Simulation summary

With r2SCAN, we obtain for Zr6AuTe2 (P-62m, no. 189) a tellurium electric field gradient (V_zz) of -1.58 ×10²¹ V/m² and a Te quadrupolar asymmetry parameter η_Q of 0.00.